Calculated properties

At the r2SCAN+rVV10 level, a (114) slab of MgBeSn₂P₄ (I4̄) (remark: may be polar) shows a γ_surf of 1.0 J/m².
At the DFT (PBEsol) level, Hf₂ZrAg (P4/mmm) (remark: without LO-TO splitting) shows a highest phonon wavenumber at q = 0 (without LO–TO splitting) of 187 cm⁻¹.
When Al2S3 (P61) is measured, the band gap is 4.1 eV. According to GW (G0W0 from r2SCAN), aluminum sulfide (Pbcn) has a calculated direct gap Eg,dir of 4.114 eV.
According to r2SCAN meta-GGA, stannite-type copper cobalt tin selenide has an average second-order on-site IFC of Cu atoms of 67 N/m, an average second-order on-site IFC of Co atoms of 119 N/m, an average second-order on-site IFC of Sn atoms of 162 N/m and an average second-order on-site IFC of Se atoms of 132 N/m.